First-principles data

At the r2SCAN level, Cr3CAs (#63) (remark: not the ground state) shows a unit cell volume of 234.9 Å³ and a number of formula units Z of 4.
At the SevenNet-l3i5 (machine-learned potential) level, Pd3NiGeSi3 (#6) shows a unit cell volume of 117.8 Å³ and a number of formula units Z of 1.
According to PET-OMat-S+D3(BJ) (machine-learned potential), BiTe (P-3m1) has a unit cell volume (12 atoms) of 406.6 Å³.
According to r2SCAN, Be31PdO32 (#1) has a volume of the conventional unit cell of 469.1 Å³ and a number of formula units Z of 1.
According to vdW-DF-cx, AuAlO2 (#123) has a volume of the unit cell (Z = 1) of 50.04 Å³.
According to r2SCAN, RhNiMg2 (#123) has a unit cell volume (4 atoms) of 56.85 Å³.
According to r²SCAN+rVV10, Ta3SeI4Br3 (P3m1) has a cell volume of 317.5 Å³, a number of atoms in the cell of 11 and a volume per atom of 28.86 Å³.
At the SOGGA level, AgRhS2 (#166) shows a unit cell volume (hexagonal axes, 12 atoms) of 222.3 Å³.
According to PBEsol, ZrWTe8 (P422) has a unit cell volume of 288.8 Å³ and a number of formula units Z of 1.
According to r²SCAN+rVV10, ScNiGe (#62) has a unit-cell volume (12 atoms) of 183.1 Å³.
According to r2SCAN, InNb3O9 (#15) has a unit-cell volume of 972.9 Å³, a number of formula units Z of 4 and a volume per atom of 18.71 Å³.
According to r²SCAN+rVV10, Sr6RhIr (#38) has a unit cell volume of 578.9 Å³, a number of atoms in the cell of 16 and a volume per atom of 36.18 Å³.
At the PET-OMAD-S (machine-learned potential) level, HfZr2Ti2N5 (#166) shows a conventional cell volume (hexagonal axes, 30 atoms) of 321.4 Å³.
At the PET-MAD-S 1.6 (machine-learned potential) level, In2GaP2As (#8) shows a cell volume V (Z = 2) of 295.5 Å³.
At the Stillinger-Weber (force field) level, Zn6STe5 (#156) shows a unit cell volume of 321.7 Å³, a number of formula units Z of 1 and a volume per atom of 26.81 Å³.
At the PBE+D3(BJ) level, TiSeTe (P-3m1) shows a unit cell volume (Z = 2) of 141.1 Å³.
According to rev-vdW-DF2, w-boron nitride (#186) has a unit cell volume (Z = 2) of 23.79 Å³ and a volume per atom of 5.948 Å³.
At the PBEsol level, SnGeSi4 (P3m1) shows a unit cell volume (Z = 1) of 135.6 Å³.
At the r2SCAN level, RbRuTeO6 (#149) shows a unit cell volume (9 atoms) of 149.0 Å³.
According to MACE-MPA-0 (machine-learned potential), KCuHgI4 (#16) has a cell volume of 332.3 Å³, a number of atoms in the cell of 7 and a volume per atom of 47.47 Å³.
According to rigid-ion Morse (force field), BaSrZr2O6 (#38) (remark: doubtful) has a unit cell volume of 291.5 Å³ and a number of formula units Z of 2.
According to PET-MAD-S 1.6 (machine-learned potential), Rh6CuAl5 (#65) has a unit cell volume (Z = 2) of 315.8 Å³.
According to r2SCAN, Li2AuTaTe4 (#111) has a unit-cell volume of 272.2 Å³ and a number of formula units Z of 1.
At the r²SCAN+D4 level, YbCuBi (#186) shows a unit cell volume of 136.6 Å³ and a number of atoms in the cell of 6.